DFT results

As2 C1 Li2 (No. 139) by DFT (PBEsol) -> atomic volume 26 Å^3/atom
Ag5 Si1 (No. 189) by MACE-MPA-0 (machine-learned potential) -> Hill shear modulus 18.51 GPa, polycrystalline Young's modulus (Hill) 51.64 GPa, stiffness matrix element C11 101.3 GPa, stiffness matrix element C12 72.88 GPa, stiffness matrix element C13 65.53 GPa, stiffness matrix element C33 130.6 GPa